Simulation summary

At the MS2 level, GaN shows a unit cell volume of 44.73 Å³ and a number of formula units Z of 2.
At the DFT-LDA level, In2Ga3P2As3 (Imm2) shows a unit cell volume of 464.5 Å³ and a number of atoms in the cell of 20.
At the DFT (r2SCAN) level, Au6Cu2Zn (Fmmm) shows a unit cell volume (36 atoms) of 568.2 Å³ and a volume per atom of 15.78 Å³.
According to PBE0-1/3, Fr2TlScCl6 (Fm-3m) has a unit cell volume (40 atoms) of 1391 Å³.
According to PET-OMat-S (machine-learned potential), GeBiSbS4 (I-4m2) has a unit cell volume of 339.3 Å³, a number of atoms in the cell of 14 and a volume per atom of 24.24 Å³.
According to DFT (r2SCAN), RbMn3O6 (C2/m) has a unit cell volume of 487.6 Å³ and a number of formula units Z of 4.
At the r2SCAN+U level, NiMn2F6 (R3) shows a unit cell volume (hexagonal axes, 27 atoms) of 363.1 Å³.
According to DFT (r2SCAN), InGaAl2N4 (P-42m) has a unit cell volume of 94.68 Å³ and a number of formula units Z of 1.
According to DFT (r2SCAN), TiNi5Zn4 (P4/mmm) has a unit cell volume of 118.9 Å³ and a number of atoms in the cell of 10.
According to PET-MAD-S 1.6 (machine-learned potential), antiperovskite Sr3NSb (Pm-3m) has a unit cell volume of 138.8 Å³ and a number of formula units Z of 1.
At the MACE-MPA-0 (machine-learned potential) level, ordered Cd0.4Zn0.6S (R3m) shows a unit cell volume (hexagonal axes) of 675.5 Å³, a number of atoms in the cell of 30 and a volume per atom of 22.52 Å³.
According to DFT (r2SCAN), GeSi9 (I-4) has a unit cell volume of 406.8 Å³, a number of formula units Z of 2 and a volume per atom of 20.34 Å³.
According to DFT (r2SCAN), La2Pt6Si (C2/m) has a unit cell volume of 338.2 Å³ and a number of formula units Z of 2.
According to r2SCAN+SOC, Cd3HgZn2Te6 (Cm) has a unit cell volume of 788.6 Å³ and a number of formula units Z of 2.
According to DFT (PBEsol), CdBeSSe (P-4m2) has a unit cell volume of 162.9 Å³, a number of atoms in the cell of 8 and a volume per atom of 20.37 Å³.
At the DFT (r2SCAN) level, MgAu2O4 (P-42c) shows a unit cell volume of 190.1 Å³ and a number of atoms in the cell of 14.
According to MACE-MPA-0 (machine-learned potential), Sn2CO6 (C222) (remark: doubtful: it relaxed to a cell whose proportions differ from the given one's by over 8%) has a unit cell volume of 301.8 Å³, a number of atoms in the cell of 18 and a volume per atom of 16.76 Å³.
According to r2SCAN+rVV10, HgCd4TeSe4 (I-4) has a unit cell volume of 593.2 Å³, a number of formula units Z of 2 and a volume per atom of 29.66 Å³.
According to hybrid DFT (HSE06), NiGa2O4 (P4122) has a unit cell volume of 282.0 Å³ and a number of formula units Z of 4.
According to DFT (r2SCAN), Mn3CoGa2 (Cmmm) has a unit cell volume of 163.8 Å³, a number of atoms in the cell of 12 and a volume per atom of 13.65 Å³.
At the OFR2 level, Ca2Pd4SiGeAs2 (Amm2) shows a unit cell volume of 362.5 Å³ and a number of formula units Z of 2.
At the hybrid DFT (HSE06) level, IrPt2Zn (P4/mmm) shows a unit cell volume (Z = 1) of 57.79 Å³.
At the MACE-MPA-0 (machine-learned potential) level, Cu4ZnAl (C2/m) shows a unit cell volume (Z = 2) of 152.0 Å³.
At the HSEsol level, (NH4)3MgZn4Ga2F15 (C2) shows a unit cell volume (Z = 2) of 664.5 Å³ and a volume per atom of 8.980 Å³.
According to PET-OMAD-S+D3(BJ) (machine-learned potential), C6H12S2 (P-1) has a unit cell volume (40 atoms) of 377.7 Å³ and a volume per atom of 9.442 Å³.
According to optB88-vdW, ilmenite CoTiO3 has a unit cell volume (hexagonal axes) of 307.8 Å³ and a number of atoms in the cell of 30.
At the hybrid DFT (HSE06) level, AuIn2BiSe2 (I-4m2) shows a unit cell volume of 372.4 Å³, a number of atoms in the cell of 12 and a volume per atom of 31.03 Å³.
According to DFT (r2SCAN), NbMoN2 (P-3m1) has a unit cell volume (Z = 1) of 41.52 Å³.
At the r2SCAN+rVV10 level, Be8BPO6N4 (P21) shows a unit cell volume (Z = 2) of 279.2 Å³.
At the MACE-MPA-0 (machine-learned potential) level, NaLaZrTiO6 (P2/m) shows a unit cell volume (10 atoms) of 128.8 Å³.
At the DFT (PBEsol) level, Ta3Pb (Cmmm) shows a unit cell volume (Z = 2) of 149.5 Å³.
According to vdW-DF-C09, LaIrGa3 (I4mm) has a unit cell volume of 196.6 Å³ and a number of atoms in the cell of 10.